In2ZrCl6 (C2/m, monoclinic) by DFT-PBEsol → minimum atomic pair distance r_min 2.457 Å